Calculated properties

Task: estimate the HSE06+D3(BJ) result for Po3TeCl4 [Cm].
Answer: average volume per atom 29.3 Å³ per atom